Simulation summary

Ni3InSnSe2 [R-3m] was studied in DFT-HSE06, where its cell volume per atom equals 17 Å^3/atom. Within r2SCAN+rVV10 shifted to the HSE06 gap, RbAlS₃ [Cc, No. 9] is found to have a threshold energy for direct absorption of 1 per micrometer of 3.77 eV, a calculated absorption threshold measured from the band-gap energy of 0.22 eV, a threshold energy for direct absorption of 10 per micrometer of 5.40 eV, a coefficient of direct absorption for 589 nm light of 0.00 per μm and a theoretical maximum power conversion efficiency of a 0.5 μm thick solar cell from direct absorption of 0.4 %.